Simulation summary

Task: estimate the r²SCAN result for the (110) surface of FeSc2S4 [Fd-3m] (ending in half a plane of ScS2 over FeScS2).
Answer: theoretical gap at face 0.00 eV

Task: estimate the r²SCAN result for the (001) surface of Gd2W4O15 [P-1] (ending in 2 O over 2 W).
Answer: theoretical gap at face 3.58 eV

Q: What does r²SCAN give for the (100) surface plane of Sr2SnO4 (strontium orthostannate) [P4_2/ncm, no. 138] (outermost layer half a plane of O, subsurface O)?
A: The theoretical gap at face is 2.86 eV.

Q: What does r²SCAN give for InBa3Cl3F6 (11-20) [P6_3/m, no. 176] (outermost layer Cl, subsurface BaCl and BaF2)?
A: The theoretical gap at face is 4.87 eV.